First-principles data

At the DFT-r2SCAN level, Mg2TiO4 (P4122) shows a net moment per formula unit of 0.00 μB.
According to r²SCAN+rVV10, MnPtAgAl (No. 216) (remark: another spin order may be lower) has a total spin moment of 4.16 μB/formula unit.
At the DFT-r2SCAN level, ScMg3 (No. 221) shows a magnetic moment of 0.00 μB/formula unit.
At the r²SCAN+U level, KUCl4 (No. 15) shows a magnetic moment of 3.0 μB per formula unit.
At the DFT-r2SCAN level, Cr6Ga3CN2 (No. 193) shows a net moment m per formula unit of 0.00 μ_B.
At the DFT-r2SCAN level, YFe6Sn6 (No. 71) shows a magnetic moment of 0.00 μB per formula unit.
According to DFT-r2SCAN, Ba2VS4 (No. 139) has a magnetic moment of 0.99 μB per formula unit.
According to r²SCANh, Pb2ZrSnO6 (R3m) has a total magnetic moment of 0.00 μB per formula unit.
According to DFT-r2SCAN, MnCoAl (No. 63) has a magnetic moment of 0.00 μB/formula unit.
According to DFT-r2SCAN, NiPd6Al (No. 65) has a magnetic moment per formula unit of 0.00 μB.
According to DFT-PBE, LuMn2NiGa2 (P-62m) (remark: another spin order may be lower) has a total magnetic moment of 5.5 μB per formula unit.
According to DFT-r2SCAN, SrPuF5 (C2/c) has a net magnetic moment of 0.00 μB per formula unit.
According to r²SCAN+rVV10, AuSbS (No. 62) has a total spin moment per formula unit of 0.00 μB.
At the r²SCAN+U level, Cs2Ni3F8 (C2/m) (remark: the magnetic order is undecided) shows a total spin moment of 2.00 μB per formula unit.
According to DFT-PBE, Ru2Co3Ni3 (No. 115) (remark: another spin order may be lower) has a net magnetic moment of 7.17 μB/formula unit.
At the r²SCAN+rVV10 level, Al2Se2S (No. 44) shows a total magnetic moment of 0.00 μB per formula unit.
According to DFT-PBEsol, Pt2CuZn (No. 123) has a total moment μ_tot of 0.00 μB per formula unit.
According to DFT-PBEsol, BeMnO2 (No. 122) (remark: not the ground state) has a net magnetic moment of 5.0 μB/formula unit.
At the WC level, Co3NiMn4 (No. 229) shows a magnetic moment of 17.09 μB/formula unit.
According to r²SCAN+rVV10, KScSe2 (No. 166) has a net moment per formula unit of 0.00 μB.
According to DFT-r2SCAN, bismuth copper oxysulfide (No. 129) has a magnetic moment of 0.00 μB per formula unit.
At the SCAN level, GdScO3 (Pnma) (remark: other calculations of this phase find no net moment) shows a magnetic moment per formula unit of 7.0 μB.
At the DFT-PBEsol level, Fe2Ru9Au (No. 123) (remark: another spin order may be lower) shows a magnetic moment of 1.00 μB/formula unit.
According to DFT-PBE, ZrI2Cl2 (No. 10) has a magnetic moment per formula unit of 0.00 μB.